Computed values

r2SCAN meta-GGA run on Mg4ZnSn [#166] finished: minimum Mg–Zn interatomic distance = 2.76 Å, minimum Mg–Sn interatomic distance = 2.90 Å
r2SCAN+rVV10 run on rock-salt ErAs(100)/hexagonal WS2(0001) interface finished: shortest interatomic distance across the interface = 3.46 Å, dipole-induced potential shift at the interface = -0.11 eV